Computed values

[r²SCAN] SrPt4Si12 [Im-3]: unscreened plasma energy of the conduction electrons = 3.99 eV, energy of the lowest plasmon mode = 17.46 eV, LSPR quality factor −ε′/ε″ (λ = 633 nm) = 0.32, solar absorptance of an opaque sample = 37 %, light transmittance τ_v of a 10 nm layer = 36 %, interband ε_2 averaged over 800–2500 nm = 51
[r2SCAN+SOC] Ti5Nb2Au [I4/mmm]: near-Fermi-level density of states (DOS, window half-width ≈ 0.4 eV) = 1.413 states/eV per atom
[r²SCAN] Li3CdSi [Cmcm]: perceptual lightness L* = 67, a* coordinate in CIELAB color space = 0.00, CIE b* = -11, C* = 11
[SevenNet-0 (machine-learned potential)] GaAlBAs3 [P3m1]: mean atomic volume = 20.0 Å³ per atom